La13Nd6O28 (P-3m1, No. 164) was studied in DFT (r2SCAN), where its share of the equilibrium shape on its main form of face equals 54 %.
Within r²SCAN+rVV10, CsSc17Hf8Se28S14 (C2/m, No. 12) is found to have a share of the equilibrium shape on its main form of face of 76 %, a flatness of the equilibrium shape of 5.68, an elongation of the equilibrium shape of 1.21 and a formation energy of a 5 nm particle of -1.789 eV per atom.